[PET-OMat-S (machine-learned potential)] Zn2BVO6 (R3): volume of the unit cell (hexagonal axes, 30 atoms) = 301.3 Å³
[r2SCAN+rVV10] alpha-GeSe: cell volume V = 189.8 Å³, number of atoms in the cell = 8
[PBE] L12 Pt₃Ni (Pm3̄m, No. 221) (remark: not the ground state): volume of the unit cell (Z = 1) = 58.12 Å³
[PBE] monoclinic Mn3 Ni1 Te4 (C2/m, No. 12): volume of the unit cell = 347.5 Å³, number of atoms in the cell = 16
[optB88-vdW] rhombohedral Al1 Ga1 N2 (R3m, No. 160): unit cell volume (hexagonal axes) = 267.4 Å³, number of formula units Z = 6
[SevenNet-0 (machine-learned potential)] tetragonal ordered CuSn₀.₅Ge₀.₅As₂ (I4̄, No. 82): unit cell volume = 378.0 Å³, number of atoms in the cell = 16, volume per atom = 23.63 Å³
[PBEsol] minium (Pb₃O₄): cell volume = 522.5 Å³, number of formula units Z = 4
[PET-MAD-S 1.6 (machine-learned potential)] cubic As1 K1 Li1 Rb1 (F4̄3m, No. 216): unit cell volume = 520.1 Å³, number of formula units Z = 4
[LDA] Sn4CdSTe4 (R3m): unit-cell volume (hexagonal axes) = 842.2 Å³, number of formula units Z = 3, volume per atom = 28.07 Å³
[MACE-MPA-0 (machine-learned potential)] SiGe3As4O2 (P1): volume of the conventional unit cell = 221.2 Å³, number of formula units Z = 1
[OFR2] tetragonal Mg2 Sc2 Ti1 (I4/mmm, No. 139): volume of the unit cell (10 atoms) = 215.8 Å³
[r2SCAN+D3(BJ)] triclinic C₁₂H₁₂N₂Te₂ (P1̄, No. 2): volume of the unit cell = 315.0 Å³, number of formula units Z = 1, volume per atom = 11.25 Å³
[r2SCAN] hexagonal As7 Gd2 Ni12 (P6̄, No. 174): unit cell volume = 286.7 Å³, number of formula units Z = 1, volume per atom = 13.65 Å³
[r2SCAN+rVV10] rhombohedral Ba1 Bi2 S2 Tl2 (R3̄m, No. 166): unit-cell volume (hexagonal axes) = 688.4 Å³, number of formula units Z = 3, volume per atom = 32.78 Å³
[PET-MAD-S 1.6+D3(BJ) (machine-learned potential)] cubic N4 Zr3 (I4̄3d, No. 220): conventional cell volume (Z = 4) = 430.8 Å³
[r2SCAN] KAgS (Cmcm): cell volume (12 atoms) = 320.4 Å³, volume per atom = 26.70 Å³
[r2SCAN] Ca2Cu2Si3 (Cmcm): cell volume V = 499.8 Å³, number of formula units Z = 4
[r2SCAN] monoclinic Au3 Ti2 (C2/m, No. 12): conventional cell volume = 169.1 Å³, number of atoms in the cell = 10
[r2SCAN] tetragonal Cs1 Li1 O4 Te1 (I4̄, No. 82): unit cell volume (Z = 2) = 286.3 Å³, volume per atom = 20.45 Å³
[r2SCAN] rhombohedral La2 O6 Pb1 Ti1 (R3, No. 146): conventional cell volume (hexagonal axes, 30 atoms) = 463.9 Å³, volume per atom = 15.46 Å³
[PET-MAD-S 1.6 (machine-learned potential)] rhombohedral ordered BeCdSe₀.₅Te₁.₅ (R3m, No. 160): conventional cell volume (hexagonal axes) = 649.0 Å³, number of atoms in the cell = 24
[r2SCAN+D4] BiO(NO3) (Aem2): unit cell volume = 318.2 Å³, number of formula units Z = 4
[PET-OMat-S (machine-learned potential)] monoclinic Ba3 Sb4 Zn2 (C2/m, No. 12): cell volume (Z = 2) = 620.4 Å³
[PET-OMat-S (machine-learned potential)] CoNi2 (I41/amd): volume of the unit cell (Z = 8) = 259.2 Å³